Compound  Symmetry  Theory  Remark  Total magnetic moment per formula unit [μB]
CaCdBi2  I4/mmm  r²SCAN+rVV10  -  0.00
triclinic ZnCuP<sub>2</sub>O<sub>7</sub>  P1  HISS  another spin order may be lower  1.00
orthorhombic sodium trifluorocuprate  Pnma  HSE06  doubtful: two programs disagree under PBEsol; other calculations of this phase find no net moment  1.0
orthorhombic calcium zirconium oxide  Pnma  HSE06  -  0.00
orthorhombic CoCu<sub>5</sub>  Cmmm  HSE06  another spin order may be lower  1.91
monoclinic Rh<sub>6</sub>Al<sub>19</sub>  C2/m  r²SCAN  -  0.00
monoclinic NaSr<sub>2</sub>AlP<sub>3</sub>  C2/m  r²SCAN+rVV10  -  0.00
tetragonal Nd<sub>5</sub>AsTe<sub>4</sub>  I4/mmm  r²SCAN+rVV10  4f moments left out  0.00
RbTlS  P21/m  PBE  -  0.00
tetragonal Fe<sub>6</sub>GaIn  P4/mmm  WC  another spin order may be lower  14.17
tetragonal MnCoZnGa  I-42m  r²SCAN  -  4.03
trigonal CdSbAsO<sub>6</sub>  P312  r²SCAN+rVV10  -  0.00
La6In2Ga  P-62m  r²SCAN  -  3.1
corundum-type Ti2O3  R-3c  HSEsol  in its own antiferromagnetic order  0.00
Tl2Sn2S3  C2/c  r²SCAN+rVV10  -  0.00
Ce5Cr2S12  C2/m  r²SCAN  -  8.00
Fe2Co2NiIrAl2  P-4m2  r²SCAN  -  10.49
Rh2Co3  I4/mmm  r²SCAN  -  7.61
orthorhombic Pd<sub>2</sub>FeCo  Pmm2  LAK  another spin order may be lower  5.59
Y2PtP2S  P21/m  r²SCAN+rVV10  -  0.00
rhombohedral TlInPb<sub>2</sub>  R-3m  r²SCAN  -  0.00
monoclinic Mg<sub>3</sub>Cu<sub>4</sub>Al<sub>2</sub>  C2/m  r²SCAN  -  0.00
hexagonal Ba<sub>2</sub>PtZnGe<sub>2</sub>  P-6m2  r²SCAN  the magnetic order is undecided  0.00
orthorhombic LiEu<sub>3</sub>O<sub>4</sub>  Pnma  r²SCAN  -  20.0